Computed values

ordered MgS0.25Te0.75 [Pmn2_1, no. 31] was studied in LDA, where its electron effective mass equals 0.19 mₑ. CsK3Au2Bi2 [Pm, no. 6] was studied in PBEsol, where its electron effective mass equals 0.26 mₑ. Within HSE06+D3(BJ), La2CI2 [P-3m1] is found to have an electron effective mass of 0.48 mₑ. TeF6 [Im-3m, no. 229] (under an applied pressure of 6 GPa) was studied in rev-vdW-DF2, where its electron effective mass equals 0.66 mₑ.